We ran r2SCAN meta-GGA on ordered FeTe0.5Se1.5 [Pm, monoclinic] and found that its absolute value of the spin moment μ_S at the Fe site (SOC included) is 3.19 Bohr magnetons.
When Mg3Te2Se [Cmc21, orthorhombic] is calculated with r²SCAN+rVV10, the ΔH_f is -1.16 eV atom⁻¹.
We ran PBEsol+SOC on Cs2KCuF6 [Fm-3m] and found that its net magnetization is 0.20 μ_B/atom.
We ran r²SCAN+SOC on electrons in Ba3MgNb2O9 [P-3m1] and found that its 600 K Seebeck coefficient when doped to 1e+18 carriers per cubic centimeter is -702 μV K⁻¹, its 600 K Seebeck coefficient when doped to 1e+19 carriers per cubic centimeter is -505 μV K⁻¹, its 600 K Seebeck coefficient when doped to 1e+20 carriers per cubic centimeter is -319 μV K⁻¹ and its 600 K Seebeck coefficient when doped to 1e+21 carriers per cubic centimeter is -158 μV K⁻¹.
When strontium iridium phosphide (SrIr4P3) [P4/mmm, tetragonal] is calculated with r2SCAN meta-GGA (remark: doubtful), the atomic volume is 17.0 Å³ per atom.
When RbCuPuTe2Se [P21/m, monoclinic] is calculated with r²SCAN+rVV10, the ΔH_f is -1.10 eV atom⁻¹.
When Zn6SSe2Te3 [P3m1] is calculated with GGA-PBEsol, the elastic-constant Debye temperature T_D is 248.5 K.
When YIr2 on ZnSe(110) is calculated with r²SCAN with HSE06 band edges (remark: this method failed its lab check), the Schottky barrier to the conduction band is 0.75 eV and the Schottky barrier to the valence band is 1.54 eV.